## HoSeBr (Pmmn)
G₀W₀@r2SCAN, before the exciton results
remark: 4f levels left out
calculated band gap by G0W0, before the exciton: 4.07 eV

## In5As3S3 (Pmm2)
G₀W₀@r2SCAN, before the exciton results
calculated band gap by G0W0, before the exciton: 1.12 eV

## Sr<sub>3</sub>SbBO<sub>3</sub> (P6<sub>3</sub>/mmc, #194)
G₀W₀@r2SCAN, before the exciton results
calculated band gap by G0W0, before the exciton: 3.73 eV